O6Sr2TaTm in P2_1/c, monoclinic | r2SCAN meta-GGA | DOS effective mass md* of the conduction band: 0.90 m0 | effective conduction band density of states (300 K): 2.1e+19 cm^-3 | spacing of the two lowest CBs: 0.03 eV | hole effective mass: 5.5 m0 | effective hole mass for density of states calculations: 14 m0 | Nv at 300 K: 1.4e+21 cm^-3
C18H30Cl2O2P2PtS2 in P-1, triclinic | r²SCAN+rVV10 | DOS effective mass md* of the conduction band: 5.6 m0 | effective conduction band density of states (300 K): 3.3e+20 cm^-3 | spacing of the two lowest CBs: 0.52 eV | hole effective mass: 3.5 m0 | effective hole mass for density of states calculations: 4.8 m0 | Nv at 300 K: 2.6e+20 cm^-3
BiO12Sr3V3 in C2/m, monoclinic | r2SCAN meta-GGA | DOS effective mass md* of the conduction band: 3.3 m0 | effective conduction band density of states (300 K): 1.5e+20 cm^-3 | spacing of the two lowest CBs: 0.00 eV | hole effective mass: 3.2 m0 | effective hole mass for density of states calculations: 4.5 m0 | Nv at 300 K: 2.4e+20 cm^-3
AgAl3As2Se2 in P-4m2 | r2SCAN meta-GGA | DOS effective mass md* of the conduction band: 0.17 m0 | effective conduction band density of states (300 K): 1.8e+18 cm^-3 | spacing of the two lowest CBs: 0.12 eV | hole effective mass: 1.1 m0 | effective hole mass for density of states calculations: 2.8 m0 | Nv at 300 K: 1.2e+20 cm^-3
Ba3Cl8Pb in I4/mmm, tetragonal | r²SCAN+rVV10 | DOS effective mass md* of the conduction band: 4.2 m0 | effective conduction band density of states (300 K): 2.2e+20 cm^-3 | spacing of the two lowest CBs: 0.19 eV | hole effective mass: 2.0 m0 | effective hole mass for density of states calculations: 2.9 m0 | Nv at 300 K: 1.3e+20 cm^-3
Na2Rh2US6 in C2/m | r2SCAN meta-GGA | DOS effective mass md* of the conduction band: 2.2 m0 | effective conduction band density of states (300 K): 8.2e+19 cm^-3 | separation between the lowest conduction band and the next one of the same spin: 0.31 eV | hole effective mass: 17 m0 | effective hole mass for density of states calculations: 14 m0 | Nv at 300 K: 1.3e+21 cm^-3
CoLi3NaO6Te in C2, monoclinic | r²SCAN+U | DOS effective mass md* of the conduction band: 0.68 m0 | effective conduction band density of states (300 K): 1.4e+19 cm^-3 | separation between the lowest conduction band and the next one of the same spin: 0.84 eV | hole effective mass: 3.8 m0 | effective hole mass for density of states calculations: 3.8 m0 | Nv at 300 K: 1.9e+20 cm^-3
CeNa3Pu3S8 in R-3m, rhombohedral | r²SCAN+rVV10 | DOS effective mass md* of the conduction band: 19 m0 | effective conduction band density of states (300 K): 2e+21 cm^-3 | separation between the lowest conduction band and the next one of the same spin: 0.04 eV | separation between the spin-up and spin-down conduction band minima: 0.27 eV | hole effective mass: 12 m0 | effective hole mass for density of states calculations: 11 m0
AuF6P in Fm-3m, cubic | r2SCAN meta-GGA | DOS effective mass md* of the conduction band: 0.73 m0 | effective conduction band density of states (300 K): 1.6e+19 cm^-3 | hole effective mass: 6.9 m0 | effective hole mass for density of states calculations: 21 m0 | Nv at 300 K: 2.5e+21 cm^-3 | energy separation between the two highest valence bands: 0.00 eV
Ag2Br8Ge3 in C2/m, monoclinic | r²SCAN+rVV10 | DOS effective mass md* of the conduction band: 0.77 m0 | effective conduction band density of states (300 K): 1.7e+19 cm^-3 | spacing of the two lowest CBs: 0.29 eV | hole effective mass: 0.80 m0 | effective hole mass for density of states calculations: 1.3 m0 | Nv at 300 K: 3.8e+19 cm^-3